Simulation summary

We ran DFT-r2SCAN on Sr5(PO4)3F (P63/m) and found that its isochoric heat capacity C_V at T = 50 K is 84 J/(mol K), its isochoric heat capacity C_V at T = 100 K is 195 J/(mol K), its isochoric heat capacity C_V at T = 200 K is 311 J/(mol K), its isochoric heat capacity C_V at T = 298 K is 376 J/(mol K), its isochoric heat capacity C_V at T = 600 K is 466 J/(mol K) and its isochoric heat capacity C_V at T = 1000 K is 500 J/(mol K).
We ran DFT-r2SCAN on ordered Mg0.5Zn0.5O (I-42d) and found that its isochoric heat capacity C_V at T = 50 K is 5.0 J/(mol K), its isochoric heat capacity C_V at T = 100 K is 14.0 J/(mol K), its isochoric heat capacity C_V at T = 200 K is 29.2 J/(mol K), its isochoric heat capacity C_V at T = 298 K is 37.8 J/(mol K), its isochoric heat capacity C_V at T = 600 K is 46.2 J/(mol K) and its isochoric heat capacity C_V at T = 1000 K is 48.6 J/(mol K).